According to r2SCAN+rVV10 with HSE06 band edges, a film of Bi2SiO5(100) on Bi2GeO5(100), coincidence cell 2 has a barrier height for holes going from Bi2SiO5 to Bi2GeO5 of 0.0699 eV and a barrier height for electrons going from Bi2GeO5 to Bi2SiO5 of 0.276 eV.
According to r2SCAN+rVV10 with HSE06 band edges, P42/ncm AuI(001) on P-421m BaSe3(100) has a barrier height for holes going from AuI to BaSe3 of 0.464 eV and a barrier height for electrons going from BaSe3 to AuI of 0.708 eV.
According to r2SCAN+rVV10 with HSE06 band edges, a film of orthorhombic CsPbBr3(010) on BaSnO3(100) has a barrier height for holes going from CsPbBr3 to BaSnO3 of 2.68 eV and a barrier height for electrons going from BaSnO3 to CsPbBr3 of 1.77 eV.
At the r2SCAN+rVV10 with HSE06 band edges level, a film of InSb(110) on Mg2SiO4(010) shows a barrier height for holes going from InSb to Mg2SiO4 of 3.48 eV and a barrier height for electrons going from Mg2SiO4 to InSb of -3.21 eV.
According to r2SCAN+rVV10 with HSE06 band edges, a film of InGaP2(001) [zincblende (100)] on LaCuO2(01-12) has a barrier height for holes going from InGaP2 to LaCuO2 of 1.43 eV and a barrier height for electrons going from LaCuO2 to InGaP2 of -0.608 eV.
According to r2SCAN+rVV10 with HSE06 band edges, a film of KMnF3(110) on As2Se3(010) has a barrier height for holes going from KMnF3 to As2Se3 of -0.547 eV and a barrier height for electrons going from As2Se3 to KMnF3 of 2.56 eV.
At the r2SCAN+rVV10 with HSE06 band edges level, a film of Te(10-10) on ZrSiO4(100) shows a barrier height for holes going from Te to ZrSiO4 of 3.46 eV and a barrier height for electrons going from ZrSiO4 to Te of -2.61 eV.
At the r2SCAN+rVV10 with HSE06 band edges level, a film of AlPO4(0001) on MnTiO3(0001) shows a barrier height for holes going from AlPO4 to MnTiO3 of -1.82 eV and a barrier height for electrons going from MnTiO3 to AlPO4 of 2.67 eV.
At the r2SCAN+rVV10 with HSE06 band edges level, I41/a SrWO4(101) on R3m InSe(0001) shows a barrier height for holes going from SrWO4 to InSe of -1.18 eV and a barrier height for electrons going from InSe to SrWO4 of 3.64 eV.
According to r2SCAN+rVV10 with HSE06 band edges, a film of AlP(110) on ZnF2(110) has a barrier height for holes going from AlP to ZnF2 of 3.75 eV and a barrier height for electrons going from ZnF2 to AlP of -0.14 eV.
According to r2SCAN+rVV10 with HSE06 band edges, P43212 SiO2(001) on P-43m Cu3NbS4(100) has a barrier height for holes going from SiO2 to Cu3NbS4 of -2.85 eV and a barrier height for electrons going from Cu3NbS4 to SiO2 of 2.16 eV.
At the r2SCAN+rVV10 with HSE06 band edges level, a film of cubic GeTe(100) on LiZnP(110) shows a barrier height for holes going from GeTe to LiZnP of 0.52 eV and a barrier height for electrons going from LiZnP to GeTe of -1.05 eV.
At the r2SCAN+rVV10 with HSE06 band edges level, a film of Ca2PI(10-14) on SrTiO3(100) shows a barrier height for holes going from Ca2PI to SrTiO3 of 2.54 eV and a barrier height for electrons going from SrTiO3 to Ca2PI of 1.53 eV.
At the r2SCAN+rVV10 with HSE06 band edges level, a film of ScAlO3(100) on GaAs(110) shows a barrier height for holes going from ScAlO3 to GaAs of -3.63 eV and a barrier height for electrons going from GaAs to ScAlO3 of 1.60 eV.
At the r2SCAN+rVV10 with HSE06 band edges level, a film of Na2O(110) on SiGe(110) shows a barrier height for holes going from Na2O to SiGe of -3.54 eV and a barrier height for electrons going from SiGe to Na2O of -0.956 eV.
According to r2SCAN+rVV10 with HSE06 band edges, Cmce Bi2TeO6(010) on I41/a SrZnF4(001) has a barrier height for holes going from Bi2TeO6 to SrZnF4 of 1.74 eV and a barrier height for electrons going from SrZnF4 to Bi2TeO6 of -2.95 eV.
At the r2SCAN+rVV10 with HSE06 band edges level, F-43m GaP(110) on P-4m2 Ga2AsP(100) [zincblende (110)] (remark: not checked against measurements) shows a barrier height for holes going from GaP to Ga2AsP of -0.37 eV and a barrier height for electrons going from Ga2AsP to GaP of 0.08 eV.
According to r2SCAN+rVV10 with HSE06 band edges, a film of AlN(10-10) on CsPbF3(100) has a barrier height for holes going from AlN to CsPbF3 of -1.11 eV and a barrier height for electrons going from CsPbF3 to AlN of 1.77 eV.
At the r2SCAN+rVV10 with HSE06 band edges level, F-43m InP(110) on P-4m2 AlInAs2(100) [zincblende (110)], fit 3 (remark: this method missed its lab check) shows a barrier height for holes going from InP to AlInAs2 of -0.24 eV and a barrier height for electrons going from AlInAs2 to InP of -0.26 eV.
At the r2SCAN+rVV10 with HSE06 band edges level, a film of zinc-blende BN(110) on CaBr2(110) shows a barrier height for holes going from BN to CaBr2 of 0.137 eV and a barrier height for electrons going from CaBr2 to BN of 0.0435 eV.
At the r2SCAN+rVV10 with HSE06 band edges level, a film of SiO2(100) (P41212) on Sc4C3(110), coincidence cell 2 shows a barrier height for holes going from SiO2 to Sc4C3 of -5.22 eV and a barrier height for electrons going from Sc4C3 to SiO2 of 1.37 eV.
At the r2SCAN+rVV10 with dielectric-dependent hybrid r2SCAN band edges level, a film of MgGeAs2(100) on AlInP2(001) [zincblende (100)], coincidence cell 4 (remark: not checked against measurements) shows a barrier height for holes going from MgGeAs2 to AlInP2 of 0.34 eV and a barrier height for electrons going from AlInP2 to MgGeAs2 of -0.35 eV.
According to r2SCAN+rVV10 with HSE06 band edges, a film of ZnTe(110) on Sr2SnS4(100) has a barrier height for holes going from ZnTe to Sr2SnS4 of 1.28 eV and a barrier height for electrons going from Sr2SnS4 to ZnTe of -0.271 eV.
At the r2SCAN+rVV10 with HSE06 band edges level, a film of InGaSb2(001) [zincblende (100)] on CuInTe2(001), coincidence cell 3 (remark: not checked against measurements) shows a barrier height for holes going from InGaSb2 to CuInTe2 of 0.15 eV and a barrier height for electrons going from CuInTe2 to InGaSb2 of -0.57 eV.
At the r2SCAN+rVV10 with HSE06 band edges level, a film of KAuO2(010) on monoclinic Al2O3(100) shows a barrier height for holes going from KAuO2 to Al2O3 of 3.95 eV and a barrier height for electrons going from Al2O3 to KAuO2 of 0.213 eV.
At the r2SCAN+rVV10 with HSE06 band edges level, a film of Ca4P2O(001) on trigonal SiO2(01-11) shows a barrier height for holes going from Ca4P2O to SiO2 of 4.53 eV and a barrier height for electrons going from SiO2 to Ca4P2O of -1.30 eV.
At the r2SCAN+rVV10 with HSE06 band edges level, a film of cubic CdS(110) on Xe(110) shows a barrier height for holes going from CdS to Xe of 1.81 eV and a barrier height for electrons going from Xe to CdS of -3.05 eV.
At the r2SCAN+rVV10 with HSE06 band edges level, a film of Ca2Si(001) on TaON(100) shows a barrier height for holes going from Ca2Si to TaON of 2.02 eV and a barrier height for electrons going from TaON to Ca2Si of -0.383 eV.
At the r2SCAN+rVV10 with HSE06 band edges level, a film of XeF2(101) on ZnGa2Se4(001) shows a barrier height for holes going from XeF2 to ZnGa2Se4 of -2.36 eV and a barrier height for electrons going from ZnGa2Se4 to XeF2 of -0.91 eV.
According to r2SCAN+rVV10 with HSE06 band edges, a film of hexagonal Si3N4(11-20) on ZnSnP2(101), coincidence cell 2 has a barrier height for holes going from Si3N4 to ZnSnP2 of -2.56 eV and a barrier height for electrons going from ZnSnP2 to Si3N4 of 1.51 eV.
According to r2SCAN+rVV10 with HSE06 band edges, a film of Cu2O(110) on HfS3(001) has a barrier height for holes going from Cu2O to HfS3 of 0.18 eV and a barrier height for electrons going from HfS3 to Cu2O of 0.20 eV.
At the r2SCAN+rVV10 with HSE06 band edges level, a film of BaSb2O6(10-12) on triclinic HfZrO4(001) [baddeleyite (001)] shows a barrier height for holes going from BaSb2O6 to HfZrO4 of 0.62 eV and a barrier height for electrons going from HfZrO4 to BaSb2O6 of 0.12 eV.